a SrBi2O4(100)/TiO2(101) (I4_1/amd) junction was studied in r2SCAN+rVV10, where its work of separation equals 0.571 J/m², its shortest distance across equals 1.87 Å and its interface dipole equals -2.23 eV.

Hf2N (P4_2/mnm, no. 136) was studied in DFT (r2SCAN), where its formation energy equals -1.35 eV/atom.

Within DFT (r2SCAN), Ti4CoZn (P4/mmm) is found to have a mean Bader charge (Ti) of 0.64 e, a mean Bader charge (Co) of -1.48 e and a mean Bader charge (Zn) of -1.08 e.

Within r2SCAN+rVV10 with HSE06 band edges, a H_i center in Ra2SrSe3 (P-3m1, no. 164) (in the growth that favours it most) is found to have a formation energy with Fermi level at valence band top (charge +1) of 0.19 eV and a formation energy with Fermi level at valence band top (charge -1) of 3.42 eV.